Simulation summary

crystal; symmetry; case; theory; remark; result
SrRu2P2; I4/mmm, #139; dilute S impurity; r2SCAN; "it replaces P; with a chemical potential of -2.35 eV for the replaced atom"; solution energy relative to the elemental solute -1.95 eV
PtSeS; C2/m, #12; temp. 600 K; r2SCAN+rVV10; -; "median speed of heat-carrying phonons along the lowest-κ direction 0.99 km s⁻¹; median heat-carrier lifetime in the least thermally conductive direction 46 ps"
W3Fe; Cmmm, #65; -; r2SCAN; -; "ε′(633 nm) 1.3; imaginary dielectric function ε2(633 nm) 27"
Ag2SnTe3; Cmc2_1, #36; (100) surface, AgTe-terminated, with SnTe beneath, from the bulk band edges; r2SCAN+rVV10; -; surface electron affinity χ 4.7 eV
MoFe2Ni5; I4/mmm, #139; -; rev-vdW-DF2; doubtful; "electronic DOS in a window of about ±0.2 eV centered on the Fermi energy 1.055 states/eV per atom; spin polarization P close to the Fermi level -53.80 %; highest spin moment of any atom 2.175 μ_B"
HgTe; F-43m; -; HSE06 with spin–orbit coupling; -; "S (undoped, 300 K) -61 uV/K; S (undoped, 600 K) -56 uV/K; S (undoped, 900 K) -51 uV/K"
AcOCl; P4/nmm, #129; p-type transport; r2SCAN with spin–orbit coupling; -; "Seebeck coefficient S at T = 900 K and doping concentration 1e+18 cm⁻³ 868 uV/K; Seebeck coefficient S at T = 900 K and doping concentration 1e+19 cm⁻³ 669 uV/K; Seebeck coefficient S at T = 900 K and doping concentration 1e+20 cm⁻³ 471 uV/K; Seebeck coefficient S at T = 900 K and doping concentration 1e+21 cm⁻³ 271 uV/K"
NbAu2 (10-10)/Cu (110) junction, lattice match 4; -; -; r2SCAN+rVV10; -; "work of separation 3.65 J/m^2; shortest interfacial contact distance 2.43 Å; CPD -0.446 eV"
SrPuBr4; R-3m; -; r2SCAN+rVV10; -; "300 K effective density of valence-band states NV 3.7e+20 cm⁻³; spacing between the uppermost valence band and the next one of like spin 0.00 eV"
Ag3SbS4; Pmn2_1, #31; Na interstitial; the study of a defect (r2SCAN, against HSE06's band edges); -; "mid-gap defect formation energy in the most favourable chemical-potential limit 0.62 eV; interstitial formation energy at mid-gap (elemental reference) -1.79 eV"
Ca2HfTiO6; P2_1/c, #14; -; r2SCAN; -; volume per atom 12 Å³ per atom
RbBCl4; P-42_1c, #114; -; r2SCAN+rVV10; -; calculated Eg (direct) 5.97 eV